First-principles data

lithium rhodium silicide LiRhSi2 [#11]
functional: PET-OMat-S (machine-learned potential)
remark: doubtful
lowest zone-centre optic mode frequency (negative when imaginary): 20.27 cm^-1

ordered Cd0.25Zn0.75S0.5Se0.5 [#38]
functional: GGA-PBEsol
volume per atom: 22.1 Å³/atom

Al3PAs2 [P3m1], -1% uniaxial strain along [1-100]
functional: HSE
theoretical bandgap energy: 1.96 eV

PtIn2(110) on a Cu(110) substrate, coincidence cell 3
functional: r2SCAN+rVV10
ideal work of separation: 2.62 J/m2
shortest film–substrate distance: 2.60 Å
contact potential difference V_CPD: -0.0463 eV